{"formula": "Ti4MnN5", "sg": "I4/mmm", "xc": "r2SCAN", "Mn 3d orbital occupancy per atom": 5.3, "mean energy of the filled manganese 3d states measured from the Fermi level [eV]": -3.62, "Ti 3d orbital occupancy per atom": 2.4, "mean energy of the filled titanium 3d states measured from the Fermi level [eV]": -4.15, "N 2p orbital occupancy per atom": 4.2, "mean energy of the filled nitrogen 2p states measured from the Fermi level [eV]": -5.45}
{"formula": "Mn12Ti", "sg": "P-4m2", "xc": "r2SCAN", "Ti 3d orbital occupancy per atom": 2.9, "mean energy of the filled titanium 3d states measured from the Fermi level [eV]": -1.15, "Mn 3d orbital occupancy per atom": 5.6, "mean energy of the filled manganese 3d states measured from the Fermi level [eV]": -3.25}